Calculated properties

According to r²SCAN with HSE06's shift, non-crystalline Sn0.36In0.34Hf0.3O1.83 (remark: a learned potential made the glass) has a refractive index at a wavelength of 633 nm of 2.058. According to HSE06, CaAgSb (space group Pnma) (+1.5% biaxial strain in the (001) plane) has a theoretical electronic band gap of 0.5 eV. According to PBEsol+DMFT, CoNi3Se2S2 (space group P-42m) (2 + 2 superlattice) has a theoretical electronic band gap of 0.0 eV. At the the learned potential PET-OMATPES, at its own relaxed structure and not DFT's level, U2IrCu3 (space group P63/mmc) shows an equilibrium volume predicted by a machine-learned interatomic potential of 16.27 Å³/atom, a MLIP formation energy (MLIP-relaxed structures) of -0.203 eV atom⁻¹ and a MLIP energy above competing phases (MLIP-relaxed structures) of 47 meV per atom. At the r²SCAN + SOC level, conduction electrons in ZnMoN2 (space group P63/mmc) (remark: The undoped crystal's own electrons and holes change the coefficient by 10 μV/K or more up to 10¹⁸ per cm³ at 600 K and up to 10¹⁹ at 900 K, and the second set's often at heavier doping and lower temperature too. Those values hang on the gap, and on giving electrons and holes the same relaxation time. r2SCAN usually makes a gap too narrow. HSE06 gives these bands a gap of 0.98 eV) shows a 900 K Seebeck coefficient when doped to 1e+18 carriers per cubic centimeter of -137 μV K⁻¹, a 900 K Seebeck coefficient when doped to 1e+19 carriers per cubic centimeter of -293 μV K⁻¹, a 900 K Seebeck coefficient when doped to 1e+20 carriers per cubic centimeter of -316 μV K⁻¹ and a 900 K Seebeck coefficient when doped to 1e+21 carriers per cubic centimeter of -145 μV K⁻¹. According to r²SCAN shifted to the HSE06 gap, AgSc(CO3)2 (space group C2/c) has a static index of refraction (electronic only) of 1.83, a high-frequency dielectric constant of 3.35, a RI at 589 nm of 1.86, a long-wavelength Δn of 0.092, a birefringence (λ = 589 nm) of 0.098 and an Abbe number of 41. According to PBEsol, SrCaMg2Ag4 (space group Pmm2) (+2.4% biaxial strain in the (010) plane) has an average volume per atom of 24 Å³/atom. At the r²SCAN's bands fitted to HSE06's (with spin-orbit coupling) level, Cu2InAlTe4 (space group I-4) shows a bandgap of the input band structure (HSE06 with SOC) of 1.34 eV. According to MACE-MPA-0+D3(BJ) (machine-learned potential), Cs4CrS4 (space group I-42m) has a shear modulus (VRH average) of 6.68 GPa, a Young's modulus E in the Hill approximation of 17.56 GPa, a stiffness matrix element C11 of 25.14 GPa, a stiffness matrix element C12 of 11.28 GPa, a stiffness matrix element C13 of 7.99 GPa and a stiffness matrix element C33 of 37.91 GPa. At the HSE06 level, CuNiMn4Se8 (space group F-43m) shows a theoretical electronic band gap of 0.0 eV. According to r²SCAN+rVV10, Hg3HfSe2Cl6 (space group P21/c) has a phonon free energy at 50 K of 23 meV per atom, a phonon free energy at 100 K of 16 meV per atom, a phonon free energy at 200 K of -12 meV per atom, a phonon free energy at 298 K of -50 meV per atom, a phonon free energy at 600 K of -212 meV per atom and a phonon free energy at 1000 K of -487 meV per atom. At the r²SCAN+U level, Sr2MnWO6 (space group C2/m) shows a density of states effective mass for electrons of 3.2 m_0, a Nc at 300 K of 1.5e+20 cm⁻³, an energy offset of the next same-spin conduction band of 0.15 eV, a hole effective mass mh* of 5.9 m_0, a density-of-states mass md* for holes of 10 m_0 and an effective DOS Nv (T = 300 K) of 8.3e+20 cm⁻³.